WC run on fcc calcium (Fm-3m) finished: average band velocity magnitude at EF = 3.642 10⁵ m/s
vdW-DF-cx run on L12 TiPd3, -0.8% uniaxial strain along [001] finished: average band velocity magnitude at EF = 2.531 10⁵ m/s, elastic strain energy = 0.554 meV/atom, tension-positive uniaxial stress = -1.558 GPa
LDA run on D022 vanadium trialuminide (I4/mmm) finished: average band velocity magnitude at EF = 2.113 10⁵ m/s
PW91 run on scandium monogermanide (Cmcm) (remark: doubtful) finished: average band velocity magnitude at EF = 4.416 10⁵ m/s
r2SCAN run on silver finished: average band velocity magnitude at EF = 14.68 10⁵ m/s, orientationally averaged unscreened plasma frequency = 9.333 eV, ⟨ρλ⟩ (orientational average) = 8.516 10⁻¹⁶ Ω m²; vs observed: plasma energy 9.2 eV (Drude fit with constant interband permittivity)
PBEsol run on hcp Hf (P63/mmc), +1.5% shear strain between [0001] and [11-20] (remark: doubtful) finished: average band velocity magnitude at EF = 3.544 10⁵ m/s
WC run on B2 ZrRu (Pm-3m), +1.5% biaxial strain in the (001) plane (remark: doubtful) finished: average band velocity magnitude at EF = 5.888 10⁵ m/s
PBE run on epsilon-hafnium dihydride (remark: doubtful) finished: average band velocity magnitude at EF = 4.789 10⁵ m/s
WC run on TiAu2Al (Fm-3m) (remark: doubtful) finished: average band velocity magnitude at EF = 4.238 10⁵ m/s
PBEsol run on Au2CuAl (I-4m2) (remark: doubtful) finished: average band velocity magnitude at EF = 9.533 10⁵ m/s
r2SCAN run on CaCuS2 (P4/mmm) finished: average band velocity magnitude at EF = 7.295 10⁵ m/s
PBE run on hcp rubidium (P6_3/mmc) (remark: doubtful) finished: average band velocity magnitude at EF = 7.908 10⁵ m/s